{"compound": "Mn in place of Ga at the interface of InAs on GaSb(001)", "system": "1.33×10¹⁴ per cm²", "method": "r2SCAN", "energy difference ΔE (Ga site in the bulk-like region of GaSb minus main interfacial site) [eV]": 0.02, "energy change on moving the impurity from the main interface site to the gallium site in the eighth atomic layer of GaSb [eV]": 0.02, "energy on the Ga site in the fourth atomic layer of GaSb relative to the main interface site [eV]": 0.04, "site energy when replacing gallium in the second atomic layer of GaSb, with the main interface site taken as zero [eV]": 0.00}
{"compound": "B substituting for Si at the C54-TiSi2(111)/Si(001) interface", "system": "1.12×10¹⁴/cm²", "method": "HSE06", "remark": "another sort of site lies lower; a lone dopant may differ; an idealized interface; the same calculation in r2SCAN failed its lab check", "energy on the substitutional site in the interior of Si relative to the main interface site [eV]": 1.42, "site energy when replacing a host atom in the third silicon atomic layer, with the main interface site taken as zero [eV]": 0.59, "energy on the substitutional site in the first atomic layer of Si relative to the main interface site [eV]": 0.00, "−E_seg for a dopant on the Si site in bulk C54-TiSi2, with E_seg = E(main interface site) − E(bulk) [eV]": 1.99}
{"compound": "In in place of Si at the interface of TiSi(010) on Si(110)", "system": "1.59×10¹⁴ per cm²", "method": "HSE06", "remark": "the contact is strongly strained; an idealized interface; the same calculation in r2SCAN failed its lab check", "energy on the substitutional site in the interior of Si relative to the main interface site [eV]": 1.77, "site energy when replacing a host atom in the third silicon atomic layer, with the main interface site taken as zero [eV]": 1.29, "energy on the substitutional site in the first atomic layer of Si relative to the main interface site [eV]": 0.00, "energy difference ΔE (Si site in the bulk-like region of TiSi minus main interfacial site) [eV]": 2.67}
{"compound": "Sn in place of Si at the interface of NiSi2(110) on Si(110)", "system": "1.59×10¹⁴ per cm²", "method": "r2SCAN", "remark": "an idealized interface; this method failed its lab check", "energy difference ΔE (Si site in the bulk-like region of NiSi2 minus main interfacial site) [eV]": 0.82}
{"compound": "CoSi2(110)/Si(110) interface with N substituted for Si", "system": "1.59×10¹⁴/cm²", "method": "r2SCAN", "remark": "another sort of site lies lower; the contact is strongly strained; a lone dopant may differ; an idealized interface; this method failed its lab check", "energy on the substitutional site in the interior of Si relative to the main interface site [eV]": 0.91, "energy of the interstitial configuration in the interior of silicon, measured from the primary interface site [eV]": 0.64, "E(Si site, 5th atomic layer of Si) − E(main interface site) [eV]": 0.89, "site energy when replacing a host atom in the third silicon atomic layer, with the main interface site taken as zero [eV]": 0.81, "E(Si site, 2nd atomic layer of Si) − E(main interface site) [eV]": 0.65, "energy on the substitutional site in the first atomic layer of Si relative to the main interface site [eV]": 0.00}